According to hybrid DFT (HSE06), Fe3Co4Pt3 (space group P3m1) (remark: another spin order may be lower) has a total magnetic moment per formula unit of 18.10 μB.
According to DFT (PBEsol), orthorhombic RuCoAl (space group #63) (remark: another spin order may be lower) has a total magnetic moment of 1.88 μB per formula unit.
According to DFT (r2SCAN), hexagonal U2NiCdSn2 (space group #187) (remark: another spin order may be lower) has a net magnetic moment of 6.36 μB/formula unit.
At the DFT (r2SCAN) level, orthorhombic Ca2MnPtSi (space group #63) shows a total magnetic moment of 0.00 μB per formula unit.
At the r2SCAN+U level, Cu2O(SeO3) (space group P213) shows a net moment m per formula unit of 1.00 μ_B.
According to r2SCAN+D3(BJ), monoclinic Hf3VSe6Te2 (space group #6) (remark: another spin order may be lower) has a total spin moment of 1.38 μB/formula unit.
According to r2SCAN+rVV10, tetragonal CuAl5Te8 (space group #111) has a magnetic moment per formula unit of 0.00 μB.
At the DFT (r2SCAN) level, monoclinic CuZn2SeO6 (space group #15) shows a total magnetic moment of 0.00 μB per formula unit.
At the revTPSS level, Nb4CoGa (space group P4/mcc) shows a magnetic moment of 0.00 μB per formula unit.
At the DFT (r2SCAN) level, monoclinic BaNi2Fe2N4 (space group #11) (remark: the magnetic order is undecided) shows a magnetic moment per formula unit of 0.64 μB.
At the MS2 level, orthorhombic La4Mn3RuSi4 (space group #25) (remark: another spin order may be lower) shows a total spin moment per formula unit of 5.84 μB.
According to DFT (r2SCAN), tetragonal Ru2VO6 (space group #136) has a net moment of 0.19 μB/formula unit.
At the HSEsol level, CsPb2Nb3O10 (space group Pmc21) shows a net magnetic moment of 0.00 μB per formula unit.
At the DFT (r2SCAN) level, hexagonal ThPa2Hf2P5 (space group #194) shows a net magnetic moment of 0.00 μB per formula unit.
At the DFT (r2SCAN) level, monoclinic ScZr5N6 (space group #12) shows a magnetic moment per formula unit of 0.00 μB.
At the r2SCAN+rVV10 level, β-gallium oxide (space group #12) shows a total magnetic moment of 0.00 μB/formula unit.
At the r2SCAN+U level, orthorhombic KIn2CrF6 (space group #58) shows a magnetic moment of 3.0 μB per formula unit.
At the DFT (r2SCAN) level, tetragonal LaCo2GeSi (space group #107) shows a total spin moment of 0.00 μB per formula unit.
According to r2SCAN+rVV10, orthorhombic PtSiS (space group #29) has a magnetic moment per formula unit of 0.00 μB.
At the DFT (r2SCAN) level, U2O5 (space group Pbam) shows a net magnetic moment of 0.00 μB per formula unit.
According to DFT (r2SCAN), tetragonal KEuOs4P4 (space group #123) has a total spin moment of 6.82 μB/formula unit.
At the r2SCAN+rVV10 level, PdHg4 (space group Im-3m) shows a magnetic moment of 0.00 μB/formula unit.
At the AM05 level, orthorhombic VSe (vanadium monoselenide) (space group #63) shows a magnetic moment per formula unit of 0.00 μB.
At the DFT (r2SCAN) level, V4Mn2C5 (space group C2/m) shows a net moment m per formula unit of 0.00 μ_B.
At the DFT (r2SCAN) level, CeTi4S8 (space group R-3m) shows a net magnetic moment of 0.00 μB/formula unit.
At the DFT (r2SCAN) level, ThGeO4 (space group I41/a) shows a net magnetic moment of 0.00 μB per formula unit.
At the DFT (r2SCAN) level, rhombohedral CoPtO2 (platinum cobaltate) (space group #166) shows a magnetic moment per formula unit of 0.00 μB.
At the DFT (r2SCAN) level, orthorhombic europium(III) fluoride shows a magnetic moment of 6.0 μB/formula unit.
At the AM05 level, cubic TiAgGa2 (space group #225) shows a magnetic moment of 0.48 μB per formula unit.
According to DFT (r2SCAN), Sc2Ti2N3 (space group C2/m) has a total magnetic moment per formula unit of 0.00 μB.
At the r2SCAN+rVV10 level, monoclinic Sr2Ru3O10 (space group #12) shows a total magnetic moment of 0.00 μB per formula unit.
At the DFT (r2SCAN) level, Ba4Zn3Ge (space group Pmm2) shows a net magnetic moment of 0.38 μB/formula unit.